DFT results

formula, symmetry, method, interband contribution to ε2 at 3 eV, interband contribution to ε2 at 5 eV
tetragonal Pd5Mg4Sc, P4/mmm, r²SCAN, 7.7, 6.1